Crystal; Space group; Case; Theory; Remark; Result
rhombohedral CsGeI3(11-20) grown on cubic InP(110); -; -; r²SCAN+rVV10; -; "work of separation per unit area 0.294 J/m2; shortest interatomic distance across the interface 3.09 Å; interface dipole barrier -0.646 eV"
Ni4Mn2Ca3As6; I4/mmm, no. 139; -; r2SCAN meta-GGA; -; net magnetization 0.00 μB/atom
Zr5Ir3; P63/mcm; -; r2SCAN meta-GGA; -; "unscreened plasma frequency 2.7 eV; rms Fermi velocity 0.26 ×10⁶ m/s; D(E_F) including both spins 0.83 per eV per atom; electron–phonon coupling constant λ 0.73; transport EPC parameter 0.82; median phonon energy weighted by α_tr²F(ω)/ω 13 meV"
AgPt2; I4/mmm, no. 139; Pd incorporated on the Pt sublattice, 1 in 18; optPBE-vdW; -; energy of substitution -0.12 eV
VAsP; C2/m; -; r2SCAN meta-GGA; -; "single-crystal elastic constant C44 143 GPa; single-crystal elastic constant C55 119 GPa; single-crystal elastic constant C66 117 GPa; single-crystal elastic constant C15 2.3 GPa; single-crystal elastic constant C25 26.9 GPa; single-crystal elastic constant C35 -20.2 GPa"
CaGeO3 garnet; -; O vacancy, site 16f at 0.07 0.33 0.03; r²SCAN with HSE06 band edges; further charges may be stable; "(2+/0) CTL above the VBM 2.75 eV; (2+/0) CTL below the CBM 1.82 eV"
Fe2HBr6; P-1, no. 2; -; r²SCAN+U+rVV10; -; CBM effective mass 43.00 m_0
CuNi2Y; R-3m, no. 166; -; r2SCAN meta-GGA; -; K_0 135 GPa
TaLuN2O; Pmc2_1, no. 26; on the lattice of LaTaN2O; HSE06 hybrid DFT; -; lowest optical phonon frequency at Γ (imaginary shown as negative) 64.05 cm-1
VBaF4; Cmcm, no. 63; -; r²SCAN+U; -; "bulk modulus divided by modulus of rigidity 2.29; longitudinal elastic wave velocity (v_l) 4.05 km/s; v_t 2.13 km/s; Debye sound velocity v_D 2.38 km/s; Debye temperature 286 K; κ_ph,min 0.75 W/(m K)"
Fe0.5Ga0.5N; F-43m, no. 216; disordered solid solution; r2SCAN meta-GGA; -; mean magnitude of m_s(Fe) inside atomic spheres 3.36 μB
CdGaON; Pca21; -; HSE06 with spin–orbit coupling; -; S (undoped, 900 K) -693 uV/K